A-site-ordered spinel Cr$_{4}$InCuSe$_{8}$ / r²SCAN / constant-volume heat capacity at 50 K: 94 J/(mol K) / constant-volume heat capacity at 100 K: 214 J/(mol K) / constant-volume heat capacity at 200 K: 304 J/(mol K) / constant-volume heat capacity at 298 K: 328 J/(mol K) / constant-volume heat capacity at 600 K: 343 J/(mol K) / constant-volume heat capacity at 1000 K: 347 J/(mol K)
Ba4InSbO8 in Cmmm / r²SCAN / constant-volume heat capacity at 50 K: 77 J/(mol K) / constant-volume heat capacity at 100 K: 165 J/(mol K) / constant-volume heat capacity at 200 K: 256 J/(mol K) / constant-volume heat capacity at 298 K: 297 J/(mol K) / constant-volume heat capacity at 600 K: 333 J/(mol K) / constant-volume heat capacity at 1000 K: 343 J/(mol K)
CaFe2Ti2(PO4)6 in R3 / r²SCAN+U / constant-volume heat capacity at 50 K: 77 J/(mol K) / constant-volume heat capacity at 100 K: 220 J/(mol K) / constant-volume heat capacity at 200 K: 441 J/(mol K) / constant-volume heat capacity at 298 K: 574 J/(mol K) / constant-volume heat capacity at 600 K: 756 J/(mol K) / constant-volume heat capacity at 1000 K: 826 J/(mol K)
BaO (barium oxide) in #194 / r²SCAN+rVV10 / constant-volume heat capacity at 50 K: 16.0 J/(mol K) / constant-volume heat capacity at 100 K: 30.6 J/(mol K) / constant-volume heat capacity at 200 K: 42.4 J/(mol K) / constant-volume heat capacity at 298 K: 46.2 J/(mol K) / constant-volume heat capacity at 600 K: 48.8 J/(mol K) / constant-volume heat capacity at 1000 K: 49.6 J/(mol K); vs experiment: BaO (Fm-3m): heat capacity 47.4 J/(mol K) (298.15 K)
Fe6Ge5 in C2/m / r²SCAN / constant-volume heat capacity at 50 K: 63 J/(mol K) / constant-volume heat capacity at 100 K: 162 J/(mol K) / constant-volume heat capacity at 200 K: 235 J/(mol K) / constant-volume heat capacity at 298 K: 255 J/(mol K) / constant-volume heat capacity at 600 K: 270 J/(mol K) / constant-volume heat capacity at 1000 K: 273 J/(mol K)
Mg$_{2}$MnAl$_{3}$S$_{8}$ (magnesium manganese aluminum sulfide) in #166 / r²SCAN / constant-volume heat capacity at 50 K: 43 J/(mol K) / constant-volume heat capacity at 100 K: 144 J/(mol K) / constant-volume heat capacity at 200 K: 263 J/(mol K) / constant-volume heat capacity at 298 K: 305 J/(mol K) / constant-volume heat capacity at 600 K: 337 J/(mol K) / constant-volume heat capacity at 1000 K: 344 J/(mol K)
Nd$_{4}$N$_{2}$Te$_{3}$ in #62 / r²SCAN+rVV10 / constant-volume heat capacity at 50 K: 90.0 J/(mol K) / constant-volume heat capacity at 100 K: 145.8 J/(mol K) / constant-volume heat capacity at 200 K: 187.2 J/(mol K) / constant-volume heat capacity at 298 K: 203.4 J/(mol K) / constant-volume heat capacity at 600 K: 218.7 J/(mol K) / constant-volume heat capacity at 1000 K: 222.3 J/(mol K)
SrZrGe2O7 in C2 / r²SCAN / constant-volume heat capacity at 50 K: 35 J/(mol K) / constant-volume heat capacity at 100 K: 91 J/(mol K) / constant-volume heat capacity at 200 K: 165 J/(mol K) / constant-volume heat capacity at 298 K: 205 J/(mol K) / constant-volume heat capacity at 600 K: 251 J/(mol K) / constant-volume heat capacity at 1000 K: 265 J/(mol K)
NaBa4B3N6 in Im-3m / r²SCAN / constant-volume heat capacity at 50 K: 81 J/(mol K) / constant-volume heat capacity at 100 K: 162 J/(mol K) / constant-volume heat capacity at 200 K: 232 J/(mol K) / constant-volume heat capacity at 298 K: 266 J/(mol K) / constant-volume heat capacity at 600 K: 311 J/(mol K) / constant-volume heat capacity at 1000 K: 332 J/(mol K)
AgNO$_{3}$ in #161 / r²SCAN / constant-volume heat capacity at 50 K: 34.0 J/(mol K) / constant-volume heat capacity at 100 K: 57.0 J/(mol K) / constant-volume heat capacity at 200 K: 73.0 J/(mol K) / constant-volume heat capacity at 298 K: 84.0 J/(mol K) / constant-volume heat capacity at 600 K: 106.0 J/(mol K) / constant-volume heat capacity at 1000 K: 116.5 J/(mol K); vs experiment: AgNO3 (Pbca): heat capacity 93.1 J/(mol K) (298 K)
ZrSrSi$_{2}$O$_{7}$ in #5 / r²SCAN / constant-volume heat capacity at 50 K: 26 J/(mol K) / constant-volume heat capacity at 100 K: 74 J/(mol K) / constant-volume heat capacity at 200 K: 144 J/(mol K) / constant-volume heat capacity at 298 K: 187 J/(mol K) / constant-volume heat capacity at 600 K: 242 J/(mol K) / constant-volume heat capacity at 1000 K: 262 J/(mol K)
AgCrHfS$_{4}$ (silver chromium hafnium sulfide) in #74 / r²SCAN / constant-volume heat capacity at 50 K: 43.4 J/(mol K) / constant-volume heat capacity at 100 K: 91.0 J/(mol K) / constant-volume heat capacity at 200 K: 141.4 J/(mol K) / constant-volume heat capacity at 298 K: 158.2 J/(mol K) / constant-volume heat capacity at 600 K: 170.1 J/(mol K) / constant-volume heat capacity at 1000 K: 172.9 J/(mol K)
CsK$_{2}$AuO$_{2}$ (cesium potassium gold oxide) in #62 / r²SCAN / constant-volume heat capacity at 50 K: 61.2 J/(mol K) / constant-volume heat capacity at 100 K: 100.2 J/(mol K) / constant-volume heat capacity at 200 K: 127.2 J/(mol K) / constant-volume heat capacity at 298 K: 137.4 J/(mol K) / constant-volume heat capacity at 600 K: 145.8 J/(mol K) / constant-volume heat capacity at 1000 K: 148.2 J/(mol K)
HfVO$_{4}$ (hafnium vanadium oxide) in #12 / r²SCAN+U / constant-volume heat capacity at 50 K: 15.6 J/(mol K) / constant-volume heat capacity at 100 K: 45.0 J/(mol K) / constant-volume heat capacity at 200 K: 87.6 J/(mol K) / constant-volume heat capacity at 298 K: 111.6 J/(mol K) / constant-volume heat capacity at 600 K: 137.4 J/(mol K) / constant-volume heat capacity at 1000 K: 144.6 J/(mol K)
LiCa$_{3}$RuO$_{6}$ (lithium calcium ruthenium oxide) in #167 / r²SCAN / constant-volume heat capacity at 50 K: 24 J/(mol K) / constant-volume heat capacity at 100 K: 91 J/(mol K) / constant-volume heat capacity at 200 K: 179 J/(mol K) / constant-volume heat capacity at 298 K: 220 J/(mol K) / constant-volume heat capacity at 600 K: 257 J/(mol K) / constant-volume heat capacity at 1000 K: 268 J/(mol K)
RuOF in #84 / r²SCAN / constant-volume heat capacity at 50 K: 6.3 J/(mol K) / constant-volume heat capacity at 100 K: 22.2 J/(mol K) / constant-volume heat capacity at 200 K: 45.6 J/(mol K) / constant-volume heat capacity at 298 K: 57.3 J/(mol K) / constant-volume heat capacity at 600 K: 69.3 J/(mol K) / constant-volume heat capacity at 1000 K: 72.9 J/(mol K)
Cu2CdGeTeS3 in Cm / r²SCAN / constant-volume heat capacity at 50 K: 66.4 J/(mol K) / constant-volume heat capacity at 100 K: 122.4 J/(mol K) / constant-volume heat capacity at 200 K: 170.4 J/(mol K) / constant-volume heat capacity at 298 K: 184.8 J/(mol K) / constant-volume heat capacity at 600 K: 196.0 J/(mol K) / constant-volume heat capacity at 1000 K: 198.4 J/(mol K)
C15 Ir$_{2}$La / r²SCAN / constant-volume heat capacity at 50 K: 37.5 J/(mol K) / constant-volume heat capacity at 100 K: 60.9 J/(mol K) / constant-volume heat capacity at 200 K: 70.8 J/(mol K) / constant-volume heat capacity at 298 K: 72.9 J/(mol K) / constant-volume heat capacity at 600 K: 74.4 J/(mol K) / constant-volume heat capacity at 1000 K: 74.7 J/(mol K)
Fe$_{3}$Cu$_{2}$Sr$_{4}$O$_{8}$Se$_{2}$ in #139 / r²SCAN / constant-volume heat capacity at 50 K: 103 J/(mol K) / constant-volume heat capacity at 100 K: 230 J/(mol K) / constant-volume heat capacity at 200 K: 357 J/(mol K) / constant-volume heat capacity at 298 K: 410 J/(mol K) / constant-volume heat capacity at 600 K: 456 J/(mol K) / constant-volume heat capacity at 1000 K: 467 J/(mol K)
Ba$_{2}$Ir$_{3}$O$_{9}$ (barium iridium oxide) in #197 / r²SCAN / constant-volume heat capacity at 50 K: 56 J/(mol K) / constant-volume heat capacity at 100 K: 118 J/(mol K) / constant-volume heat capacity at 200 K: 216 J/(mol K) / constant-volume heat capacity at 298 K: 270 J/(mol K) / constant-volume heat capacity at 600 K: 325 J/(mol K) / constant-volume heat capacity at 1000 K: 340 J/(mol K)
CaAg2F8 in P4/mcc / r²SCAN / constant-volume heat capacity at 50 K: 59 J/(mol K) / constant-volume heat capacity at 100 K: 124 J/(mol K) / constant-volume heat capacity at 200 K: 198 J/(mol K) / constant-volume heat capacity at 298 K: 231 J/(mol K) / constant-volume heat capacity at 600 K: 262 J/(mol K) / constant-volume heat capacity at 1000 K: 270 J/(mol K)
C$_{4}$H$_{4}$Li$_{2}$O$_{6}$ in #9 / r²SCAN+rVV10 / constant-volume heat capacity at 50 K: 29 J/(mol K) / constant-volume heat capacity at 100 K: 69 J/(mol K) / constant-volume heat capacity at 200 K: 134 J/(mol K) / constant-volume heat capacity at 298 K: 184 J/(mol K) / constant-volume heat capacity at 600 K: 278 J/(mol K) / constant-volume heat capacity at 1000 K: 334 J/(mol K)
intermetallic Zr$_{2}$Ni$_{2}$InBi in #122 / r²SCAN / constant-volume heat capacity at 50 K: 40.2 J/(mol K) / constant-volume heat capacity at 100 K: 96.6 J/(mol K) / constant-volume heat capacity at 200 K: 132.6 J/(mol K) / constant-volume heat capacity at 298 K: 141.6 J/(mol K) / constant-volume heat capacity at 600 K: 147.6 J/(mol K) / constant-volume heat capacity at 1000 K: 148.8 J/(mol K)
pyrite-type SiN$_{2}$ / r²SCAN / constant-volume heat capacity at 50 K: 0.3 J/(mol K) / constant-volume heat capacity at 100 K: 2.7 J/(mol K) / constant-volume heat capacity at 200 K: 18.3 J/(mol K) / constant-volume heat capacity at 298 K: 34.8 J/(mol K) / constant-volume heat capacity at 600 K: 60.0 J/(mol K) / constant-volume heat capacity at 1000 K: 69.0 J/(mol K)
BaZnMnTe$_{3}$ (barium zinc manganese telluride) in #63 / r²SCAN+rVV10 / constant-volume heat capacity at 50 K: 82.8 J/(mol K) / constant-volume heat capacity at 100 K: 124.8 J/(mol K) / constant-volume heat capacity at 200 K: 142.2 J/(mol K) / constant-volume heat capacity at 298 K: 146.4 J/(mol K) / constant-volume heat capacity at 600 K: 148.8 J/(mol K) / constant-volume heat capacity at 1000 K: 149.4 J/(mol K)
CsLiF$_{2}$ (cesium lithium fluoride) in #15 / r²SCAN / constant-volume heat capacity at 50 K: 30.4 J/(mol K) / constant-volume heat capacity at 100 K: 52.8 J/(mol K) / constant-volume heat capacity at 200 K: 76.0 J/(mol K) / constant-volume heat capacity at 298 K: 86.4 J/(mol K) / constant-volume heat capacity at 600 K: 96.0 J/(mol K) / constant-volume heat capacity at 1000 K: 98.4 J/(mol K)
Au$_{2}$SbF$_{8}$ in #12 / r²SCAN+rVV10 / constant-volume heat capacity at 50 K: 74 J/(mol K) / constant-volume heat capacity at 100 K: 138 J/(mol K) / constant-volume heat capacity at 200 K: 199 J/(mol K) / constant-volume heat capacity at 298 K: 229 J/(mol K) / constant-volume heat capacity at 600 K: 261 J/(mol K) / constant-volume heat capacity at 1000 K: 270 J/(mol K)
CaHfV$_{2}$O$_{8}$ (calcium hafnium vanadium oxide) in #119 / r²SCAN / constant-volume heat capacity at 50 K: 30 J/(mol K) / constant-volume heat capacity at 100 K: 94 J/(mol K) / constant-volume heat capacity at 200 K: 176 J/(mol K) / constant-volume heat capacity at 298 K: 220 J/(mol K) / constant-volume heat capacity at 600 K: 271 J/(mol K) / constant-volume heat capacity at 1000 K: 288 J/(mol K)
Ga8As7P in F-43m / r²SCAN / constant-volume heat capacity at 50 K: 101 J/(mol K) / constant-volume heat capacity at 100 K: 226 J/(mol K) / constant-volume heat capacity at 200 K: 336 J/(mol K) / constant-volume heat capacity at 298 K: 368 J/(mol K) / constant-volume heat capacity at 600 K: 390 J/(mol K) / constant-volume heat capacity at 1000 K: 397 J/(mol K)
MoO(PO4) in Cc / r²SCAN+U / constant-volume heat capacity at 50 K: 15.4 J/(mol K) / constant-volume heat capacity at 100 K: 44.8 J/(mol K) / constant-volume heat capacity at 200 K: 87.5 J/(mol K) / constant-volume heat capacity at 298 K: 113.4 J/(mol K) / constant-volume heat capacity at 600 K: 150.5 J/(mol K) / constant-volume heat capacity at 1000 K: 164.5 J/(mol K)
SrCaZnN$_{2}$ (strontium calcium zinc nitride) in #107 / r²SCAN / constant-volume heat capacity at 50 K: 23.5 J/(mol K) / constant-volume heat capacity at 100 K: 59.5 J/(mol K) / constant-volume heat capacity at 200 K: 92.5 J/(mol K) / constant-volume heat capacity at 298 K: 106.0 J/(mol K) / constant-volume heat capacity at 600 K: 119.0 J/(mol K) / constant-volume heat capacity at 1000 K: 122.5 J/(mol K)
KAlSiO4 in P31c / r²SCAN / constant-volume heat capacity at 50 K: 24.5 J/(mol K) / constant-volume heat capacity at 100 K: 54.6 J/(mol K) / constant-volume heat capacity at 200 K: 93.1 J/(mol K) / constant-volume heat capacity at 298 K: 117.6 J/(mol K) / constant-volume heat capacity at 600 K: 152.6 J/(mol K) / constant-volume heat capacity at 1000 K: 165.9 J/(mol K); vs experiment: KAlSiO4 (kaliophillite): heat capacity 119.7 J/(mol K) (298.15 K)